Calculated properties

* Ga2BPAs2 (Imm2), +2% biaxial strain in the (001) plane: vdW-DF-cx (remark: doubtful: the gap is so narrow that the bands may be inverted) electron effective mass 0.30 electron masses
* TiLa4O4Se4 (C2/m): r²SCAN electron effective mass 0.85 electron masses
* rubidium potassium iron bromide Rb3K3FeBr8 (C2/m): r2SCAN+U+rVV10 electron effective mass 40.00 electron masses
* LaPtI (P-3m1): r2SCAN+rVV10 electron effective mass 3.00 electron masses
* uranium titanium bromide UTiBr6 (C2/m): r2SCAN+U+rVV10 electron effective mass 2.30 electron masses
* Cs4PbNp3O12 (Im-3m): r²SCAN electron effective mass 3.60 electron masses
* C6H10Cl4N4Sn (P-1): r2SCAN+rVV10 (remark: doubtful) electron effective mass 2.84 electron masses
* CS2 (P42/mnm): r2SCAN+D3(BJ) (remark: doubtful) electron effective mass 1.51 electron masses
* barium copper chromium sulfide BaCuCrS3 (Cmcm): r²SCAN electron effective mass 0.91 electron masses
* ZnMg4SeTe4 (R3m): AM05 electron effective mass 0.15 electron masses
* In7P5As2 (I-4m2): SCAN+rVV10 electron effective mass 0.04 electron masses
* thallium vanadium oxide TlV3O8 (P21/m): r²SCAN electron effective mass 3.00 electron masses
* silver neptunium oxide Ag2NpO4 (C2/m): r²SCAN electron effective mass 5.30 electron masses
* cesium palladium bromide CsPdBr3 (C2/m): optB88-vdW (remark: doubtful) electron effective mass 2.02 electron masses
* Sr4SeTeS2 (Cmmm): PBEsol (remark: doubtful) electron effective mass 0.35 electron masses
* HgLi2SiSSe3 (Cm): r²SCAN electron effective mass 0.21 electron masses
* Rb-K-Cd-Bi compound Rb2K2CdBi2 (R-3m): r²SCAN electron effective mass 0.20 electron masses
* magnesium copper selenide MgCu2Se2 (P-3m1): HISS+SOC electron effective mass 0.14 electron masses
* Ca4Te2SeS (P2/m): r2SCAN+rVV10 electron effective mass 0.41 electron masses
* barium aluminum zirconium oxide BaAl2ZrO6 (P4/mmm): AM05 electron effective mass 0.60 electron masses
* calcium magnesium tin fluoride CaMgSnF6 (P312): r²SCAN electron effective mass 0.86 electron masses
* magnesium aluminum selenide MgAl2Se4 (Aem2): PBEsol electron effective mass 0.27 electron masses
* SrGeBr6 (R-3m): SCAN electron effective mass 0.32 electron masses
* lithium lanthanum telluride LiLaTe2 (P-3m1): PBEsol+D3(BJ)+SOC electron effective mass 0.53 electron masses